We ran r2SCAN meta-GGA on the (110) surface of Gd-Zn compound GdZn (space group Pm-3m, cubic) and found that its H2O adsorption energy ΔE_ads in the molecular state from r2SCAN is -0.79 eV.